Calculated properties

At the HSEsol level, Mg2Sc6O (Fm-3m) shows a lowest optical phonon at the zone centre (negative if imaginary) of 59.74 cm⁻¹.
At the HSE06 level, AgCoIn2Bi2 (F222) (remark: doubtful: it relaxed to a cell whose proportions differ from the given one's by over 8%) shows a lowest optical phonon at the zone centre (negative if imaginary) of 42.68 cm⁻¹.
According to r2SCAN, CuInSnTe3Se (P1) has a lowest optical phonon at the zone centre (negative if imaginary) of 53.54 cm⁻¹.
According to MACE-MPA-0 (machine-learned potential), Cr2GaN (R-3m) has a lowest optical phonon at the zone centre (negative if imaginary) of 82.65 cm⁻¹.
At the optPBE-vdW level, Sn3GeS2Se6 (P3m1) (+2.4% axial strain in the [1-100] direction) shows a lowest optical phonon at the zone centre (negative if imaginary) of 11.65 cm⁻¹.
At the PET-OMat-S (machine-learned potential) level, TaWMoAs3 (R3) (at the lattice parameters of TaWMoP3) shows a lowest optical phonon at the zone centre (negative if imaginary) of 136.8 cm⁻¹.
At the HSE12 level, NbNi2 (Fd-3m) shows a lowest optical phonon at the zone centre (negative if imaginary) of -131.5 cm⁻¹.
According to PET-OMAD-S (machine-learned potential), BaCu2GeS4 (I222) has a lowest optical phonon at the zone centre (negative if imaginary) of -38.00 cm⁻¹.